Computed values

With r²SCAN, we obtain for neptunium-237 Mössbauer spectra of Rb2PaNpO6 [P4/mmm, No. 123] an isomer shift against NpAl2 (Np) of -35 mm/s.

Calculations on neptunium-237 Mössbauer spectra of Ra2NpS4 [Pbam, No. 55] with r2SCAN+rVV10 yield an isomer shift against NpAl2 (Np) of -2 mm/s.

With r²SCAN, we obtain for neptunium-237 Mössbauer spectra of Rb3NpF7 [Cm, No. 8] an isomer shift against NpAl2 (Np) of -6 mm/s.